DFT results

Formula; Symmetry; Functional; Cell volume V (Z = 4) [Å³]; Volume per atom [Å³]
La₃N₄H₃; I4mm; DFT-r2SCAN; 590.0; 14.75